Calculated properties

Compound, Space group, Method, σ_abs/V for a small spherical nanoparticle in water at λ = 400–700 nm [μm²/μm³], σ_abs/V for a small spherical nanoparticle in water at λ = 700–1350 nm [μm²/μm³]
Y4Pt3Ag intermetallic, R-3m, DFT-r2SCAN, 29, 7.8
PdPt15Cu4, P4/mmm, DFT-r2SCAN, 13, 2.2